Calculated properties

- In4Pd3RhBa2 (P-4m2, tetragonal): r²SCAN cell volume per atom 24.4 Å³/atom